{"formula": "AgInGeSe4", "sg": "No. 82", "xc": "r²SCAN+rVV10", "isochoric heat capacity (50 K) [J/(mol K)]": 72.8, "isochoric heat capacity (100 K) [J/(mol K)]": 122.5, "isochoric heat capacity (200 K) [J/(mol K)]": 156.8, "isochoric heat capacity (298 K) [J/(mol K)]": 165.9, "isochoric heat capacity (600 K) [J/(mol K)]": 172.2, "isochoric heat capacity (1000 K) [J/(mol K)]": 173.6}
{"formula": "ZrRe2Pd9", "sg": "P4/mmm", "xc": "PBEsol+DMFT", "electronic heat capacity coefficient γ [mJ/(mol K²)]": 43.84}
{"formula": "Au14GeSb", "sg": "No. 38", "xc": "r2SCAN", "energy above hull [meV/atom]": 84, "cohesive energy [eV/atom]": 3.32, "states at Fermi level [per eV per atom]": 0.25, "unenhanced Sommerfeld coefficient [mJ/(mol K²)]": 9.3, "density [g/cm³]": 16.97, "formation energy with spin-orbit coupling [eV/atom]": 0.081}
{"formula": "CsCl-type CaTl", "sg": "No. 221", "xc": "ab initio molecular dynamics (r²SCAN, at a learned potential's melting point)", "heat of fusion by ab initio dynamics [kJ/mol]": 41.8, "change of volume on melting [%]": 12.9, "volume of the crystal at the calculated melting point, by ab initio dynamics [Å³ per atom]": 31.71, "density of the melt at the calculated melting point, by ab initio dynamics [g/cm³]": 5.67, "density of states at the Fermi level of the melt at the calculated melting point, by ab initio dynamics [per eV and atom]": 0.67}
{"formula": "Mg5VO6", "sg": "C2/m", "case": "element: V", "xc": "harmonic phonons (r²SCAN, with PBEsol+U's Born charges)", "ratio of the lowest phonon gap's upper edge to its lower (1 if there is no gap) by r2SCAN": 1, "zero-point energy by r2SCAN [meV per atom]": 72.6, "vibrational entropy at 298 K by r2SCAN [J/(mol K)]": 168, "harmonic heat capacity at 298 K by r2SCAN [J/(mol K)]": 223, "mean frequency of V's vibrations by r2SCAN [cm⁻¹]": 286, "mean force constant of V by r2SCAN [N/m]": 279}
{"formula": "Cs2UO2Br4", "sg": "P21/c", "xc": "r²SCAN+rVV10", "vibrational entropy (50 K) [J/(mol K)]": 100.8, "vibrational entropy (100 K) [J/(mol K)]": 202.5, "vibrational entropy (200 K) [J/(mol K)]": 331.2, "vibrational entropy (298 K) [J/(mol K)]": 411.3, "vibrational entropy (600 K) [J/(mol K)]": 560.7, "vibrational entropy (1000 K) [J/(mol K)]": 673.2}
{"formula": "Ba4RhSe", "sg": "No. 12", "xc": "r²SCAN+rVV10", "energy above hull [meV/atom]": 81, "cohesive energy [eV/atom]": 3.75, "states at Fermi level [per eV per atom]": 0.56, "unenhanced Sommerfeld coefficient [mJ/(mol K²)]": 7.86, "density [g/cm³]": 4.42}
{"formula": "Ba2TaVO6", "sg": "No. 139", "xc": "r²SCAN+U", "isochoric heat capacity (50 K) [J/(mol K)]": 35, "isochoric heat capacity (100 K) [J/(mol K)]": 91, "isochoric heat capacity (200 K) [J/(mol K)]": 166, "isochoric heat capacity (298 K) [J/(mol K)]": 201, "isochoric heat capacity (600 K) [J/(mol K)]": 235, "isochoric heat capacity (1000 K) [J/(mol K)]": 244}
{"formula": "Ti5TaC6", "sg": "No. 12", "xc": "r2SCAN", "energy above hull [meV/atom]": 0.0, "cohesive energy [eV/atom]": 7.40, "states at Fermi level [per eV per atom]": 0.18, "unenhanced Sommerfeld coefficient [mJ/(mol K²)]": 5.2, "density [g/cm³]": 6.61, "formation energy with spin-orbit coupling [eV/atom]": -0.977}
{"formula": "SrMgSi2", "sg": "No. 62", "xc": "r2SCAN", "energy above hull [meV/atom]": 33, "cohesive energy [eV/atom]": 3.59, "states at Fermi level [per eV per atom]": 0.29, "unenhanced Sommerfeld coefficient [mJ/(mol K²)]": 2.72, "density [g/cm³]": 3.07}
{"formula": "Ba3Al2F12", "sg": "No. 58", "xc": "r2SCAN", "vibrational entropy (50 K) [J/(mol K)]": 41, "vibrational entropy (100 K) [J/(mol K)]": 129, "vibrational entropy (200 K) [J/(mol K)]": 298, "vibrational entropy (298 K) [J/(mol K)]": 428, "vibrational entropy (600 K) [J/(mol K)]": 695, "vibrational entropy (1000 K) [J/(mol K)]": 904}
{"formula": "SrZrTaIr2", "sg": "I-4m2", "xc": "r2SCAN", "energy above hull [meV/atom]": 30, "cohesive energy [eV/atom]": 6.58, "states at Fermi level [per eV per atom]": 0.57, "unenhanced Sommerfeld coefficient [mJ/(mol K²)]": 6.75, "density [g/cm³]": 11.2, "formation energy with spin-orbit coupling [eV/atom]": -0.642}
{"formula": "BaSnBi", "sg": "No. 71", "xc": "r²SCAN+rVV10", "energy above hull [meV/atom]": 83, "cohesive energy [eV/atom]": 3.43, "states at Fermi level [per eV per atom]": 0.40, "unenhanced Sommerfeld coefficient [mJ/(mol K²)]": 2.85, "density [g/cm³]": 6.82, "formation energy with spin-orbit coupling [eV/atom]": -0.691}
{"formula": "Co3Ni", "sg": "No. 59", "case": "(100) surface plane, film thickness 11.9 Å", "xc": "PBEsol+DMFT", "electronic heat capacity coefficient γ [mJ/(mol K²)]": 94.76}
{"formula": "Dy2Co3Ga9", "sg": "No. 63", "xc": "r2SCAN", "energy above hull [meV/atom]": 0.0, "states at Fermi level [per eV per atom]": 0.35, "unenhanced Sommerfeld coefficient [mJ/(mol K²)]": 11.6, "density [g/cm³]": 8.74}
{"formula": "SnVO2", "sg": "No. 12", "xc": "r²SCAN+U", "energy above hull [meV/atom]": 111, "states at Fermi level [per eV per atom]": 0.11, "unenhanced Sommerfeld coefficient [mJ/(mol K²)]": 1.04, "density [g/cm³]": 6.14, "formation energy with spin-orbit coupling [eV/atom]": -1.827}